Calculated properties

AlGa7Mg16N32P8 (No. 8); r2SCANh; total spin moment 0.00 μB per formula unit
CaCl5Ti (No. 15); PBEsol (remark: another spin order may be lower); total spin moment 1.00 μB per formula unit
Fe4Ni5Pd (No. 47); WC (remark: another spin order may be lower); total spin moment 14.08 μB per formula unit
S4SnV (No. 156); HSE06 (remark: another spin order may be lower); total spin moment 1.00 μB per formula unit
Ba2RuSnO6 (P4/mmm); PBE (remark: another spin order may be lower); total spin moment 1.90 μB per formula unit
Zn3MnFe8O16 (P-4m2); r2SCAN+U; total spin moment 0.00 μB per formula unit
Mo2O3N (P21); r2SCAN; total spin moment 0.00 μB per formula unit
Hf2ZrNbWC5 (R3m); r2SCAN; total spin moment 0.00 μB per formula unit
Ca2N2Sr (No. 164); r2SCAN; total spin moment 0.00 μB per formula unit
K2BaO2 (P-3m1); r2SCAN+rVV10; total spin moment 0.00 μB per formula unit
Ir2NTa4 (No. 227); r2SCAN; total spin moment 0.00 μB per formula unit
P2S6Th (No. 84); HSE06; total spin moment 0.00 μB per formula unit
Al3K3Sb4 (No. 52); r2SCAN; total spin moment 0.00 μB per formula unit
MnSn2 (No. 140); revPBE (remark: other calculations of this phase find no net moment); total spin moment 2.29 μB per formula unit
MgHf2S4 (C2/m); r2SCAN; total spin moment 0.00 μB per formula unit
CoCuGe2La2N2 (No. 115); PBEsol (remark: the magnetic order is undecided); total spin moment 0.00 μB per formula unit
Na3Li3Cr2F12 (Ia-3d); r2SCAN+U; total spin moment 6.0 μB per formula unit
As2CeLi2 (No. 164); r2SCAN; total spin moment 0.00 μB per formula unit
I3Li6TaTe4 (No. 146); PBE0; total spin moment 0.00 μB per formula unit
CHN2Se2 (No. 11); r2SCAN+D4; total spin moment 0.00 μB per formula unit
LaO6Sr2Ta (No. 14); r2SCAN; total spin moment 0.00 μB per formula unit
HgNaPd3S2 (No. 166); r2SCAN; total spin moment 0.00 μB per formula unit
Al2MgN4Sn (No. 121); r2SCAN; total spin moment 0.00 μB per formula unit
Fe6GeRu (No. 123); PBEsol (remark: another spin order may be lower); total spin moment 13.06 μB per formula unit